Calculated properties

According to r2SCAN+rVV10 with HSE06 band edges, a Sn antisite on the Mg site (SnMg) in Cu2MgSnTe4 in I-4 (remark: further charges may be stable) has a zero phonon line (electron capture at charge +2) of 0.36 eV, a relaxation energy (electron capture at charge +2) of 0.14 eV, a mean phonon energy (electron capture at charge +2) of 12 meV, a lower bound on the Huang Rhys factor (electron capture at charge +2) of 11.8, a classical barrier to nonradiative capture (electron capture at charge +2) of 0.08 eV and an emission peak if radiative (electron capture at charge +2) of 0.22 eV. At the DD-RSH-CAM level, Te-site Sn (SnTe) in α-tellurium(IV) oxide (remark: further charges may be stable) shows a zero phonon line (hole capture at charge -1) of 2.68 eV, a relaxation energy (hole capture at charge -1) of 1.25 eV, a mean phonon energy (hole capture at charge -1) of 55 meV, a lower bound on the Huang Rhys factor (hole capture at charge -1) of 22.7, a classical barrier to nonradiative capture (hole capture at charge -1) of 0.41 eV and an emission peak if radiative (hole capture at charge -1) of 1.43 eV. According to r2SCAN with HSE06 band edges, the In vacancy (VIn) in chalcopyrite silver indium disulfide (remark: further charges may be stable) has a zero phonon line (hole capture at charge -1) of 0.75 eV, a relaxation energy (hole capture at charge -1) of 0.14 eV, an emission peak if radiative (hole capture at charge -1) of 0.60 eV and an emission width at 300 K (hole capture at charge -1) of 0.20 eV. According to r2SCAN+rVV10 with HSE06 band edges, the Cs vacancy (VCs) in Cs2O2 (caesium peroxide) in Immm (remark: further charges may be stable) has a zero phonon line (electron capture at charge 0) of 1.94 eV, a relaxation energy (electron capture at charge 0) of 0.80 eV, a mean phonon energy (electron capture at charge 0) of 89 meV, a classical barrier to nonradiative capture (electron capture at charge 0) of 0.41 eV, an emission peak if radiative (electron capture at charge 0) of 1.15 eV and an emission width at 300 K (electron capture at charge 0) of 0.65 eV. At the r2SCAN+rVV10 with HSE06 band edges level, Ag vacancy in AgIn5Se8 in P-42m (remark: further charges may be stable) shows a zero phonon line (electron capture at charge 0) of 0.67 eV, a relaxation energy (electron capture at charge 0) of 0.49 eV, a mean phonon energy (electron capture at charge 0) of 18 meV, a lower bound on the Huang Rhys factor (electron capture at charge 0) of 27.0 and a classical barrier to nonradiative capture (electron capture at charge 0) of 0.02 eV. According to r2SCAN with HSE06 band edges, O-site Cl (ClO) in corundum-type Mg4Ta2O9 (Wyckoff site 12g, x = 0.03, y = 0.35, z = 0.92) has a zero phonon line (hole capture at charge 0) of 4.95 eV. At the r2SCAN with HSE06 band edges level, a Na antisite on the Pr site (NaPr) in NaPrO2 in I4_1/amd (remark: further charges may be stable) shows a zero phonon line (electron capture at charge -1) of 3.27 eV, a relaxation energy (electron capture at charge -1) of 0.94 eV, a mean phonon energy (electron capture at charge -1) of 44 meV, a lower bound on the Huang Rhys factor (electron capture at charge -1) of 21.5, a classical barrier to nonradiative capture (electron capture at charge -1) of 1.45 eV and an emission peak if radiative (electron capture at charge -1) of 2.33 eV. At the r2SCAN with HSE06 band edges level, Mg-site Li (LiMg) in MgAl2TiO6 in R3 (remark: further charges may be stable) shows a zero phonon line (electron capture at charge 0) of 3.99 eV, a relaxation energy (electron capture at charge 0) of 1.22 eV, a mean phonon energy (electron capture at charge 0) of 73 meV, a lower bound on the Huang Rhys factor (electron capture at charge 0) of 16.7, a classical barrier to nonradiative capture (electron capture at charge 0) of 1.57 eV and an emission peak if radiative (electron capture at charge 0) of 2.77 eV.